DFT results

monoclinic Sn₂PbZnS₂Se₂ [P2/m] by r2SCAN (remark: doubtful: the cell and its end members may not have kept one structure) => energy relative to the composition-weighted average of PbSnSSe and ZnSnSSe in their P2/m forms 52.75 meV atom⁻¹